* V2Ir3Al in P4/mmm: PBEsol+DMFT Sommerfeld parameter γ 14.184 mJ/(mol K²)
* Ru2Ir3Ag3 in Pmm2: PBEsol+DMFT Sommerfeld parameter γ 34.224 mJ/(mol K²)
* PtCo2SiGe in Amm2, no. 38, under 6 GPa pressure: PBEsol+DMFT Sommerfeld parameter γ 16.710 mJ/(mol K²)
* Nb2Zr2CN3 in Cmmm, no. 65: PBEsol+DMFT Sommerfeld parameter γ 7.168 mJ/(mol K²)
* AuNi3Ca2 in R-3m, no. 166: PBEsol+DMFT Sommerfeld parameter γ 17.166 mJ/(mol K²)
* Co4Ag in I4/m, no. 87, +3% biaxial strain parallel to (001), zero out-of-plane strain: PBEsol+DMFT Sommerfeld parameter γ 141.15 mJ/(mol K²)
* Co3RuPd4Si4 in I-42m: PBEsol+DMFT Sommerfeld parameter γ 43.46 mJ/(mol K²)
* Al5CuPtCo in P4mm, no. 99, (110) facet, film 6.0 angstroms in thickness: PBEsol+DMFT Sommerfeld parameter γ 13.960 mJ/(mol K²)